Calculated properties

With DFT-r2SCAN, we obtain for Ag$_2$CuPd$_3$ in Cmmm an energy above the convex hull of 37 meV atom⁻¹, a cohesion energy of 3.71 eV/atom, a N(E$_F$) of 0.43 per eV per atom, a γ$_{band}$ of 6.06 mJ/(mol K²) and a crystallographic density D$_x$ of 10.96 g cm⁻³.
With r2SCAN+rVV10, we obtain for GdPtBi in F-43m an energy above the convex hull of 0.0 meV atom⁻¹, a cohesion energy of 5.43 eV/atom, a N(E$_F$) of 0.009 per eV per atom, a γ$_{band}$ of 0.06 mJ/(mol K²), a crystallographic density D$_x$ of 12.33 g cm⁻³ and a formation energy E$_f$ calculated with spin–orbit coupling (SOC) of -1.061 eV/atom.